PdNiSi2 (#31)
functional: PBE
conventional cell volume (Z = 2): 110.3 Å³

Na3Ag3As2 (R-3m)
functional: HSE06
conventional cell volume (hexagonal axes): 571.6 Å³
number of atoms in the cell: 24

Heusler TaRu2Al (Fm-3m)
functional: revTPSS
conventional cell volume (16 atoms): 230.7 Å³

GaNbO4 (#65)
functional: PET-OMat-S+D3(BJ) (machine-learned potential)
conventional cell volume (Z = 2): 134.7 Å³

ZrMoO4 (#141)
functional: r2SCAN
conventional cell volume: 251.6 Å³
number of atoms in the cell: 24
volume per atom: 10.48 Å³

Ag10P2S8ICl3 (#8)
functional: PBEsol
conventional cell volume (48 atoms): 1011 Å³

TiSe (#62)
functional: r2SCAN
conventional cell volume (Z = 4): 140.2 Å³
volume per atom: 17.52 Å³

VMn3Pd12 (#123)
functional: PBEsol
conventional cell volume: 227.7 Å³
number of formula units Z: 1

Pr2TaNbO8 (#5)
functional: HSE06
conventional cell volume: 325.0 Å³
number of formula units Z: 2

HfZrTiN3 (#107)
functional: PBEsol
conventional cell volume: 131.6 Å³
number of atoms in the cell: 12

LuB6 (#221)
functional: PBEsol
conventional cell volume: 66.83 Å³
number of atoms in the cell: 7

Sr2HfSnO6 (P4/mmm)
functional: PET-OMat-S (machine-learned potential)
conventional cell volume: 140.4 Å³
number of atoms in the cell: 10

Nb5Cu4Pb5 (#65)
functional: r2SCAN+U
conventional cell volume (Z = 2): 571.2 Å³

WRe4Al (F-43m)
functional: PBEsol
conventional cell volume (Z = 4): 374.5 Å³

MgGa2SiO6 (#2)
functional: r2SCAN
conventional cell volume: 204.8 Å³
number of formula units Z: 2
volume per atom: 10.24 Å³

KNaAu2H6 (#119)
functional: r2SCAN
conventional cell volume: 259.8 Å³
number of formula units Z: 2
volume per atom: 12.99 Å³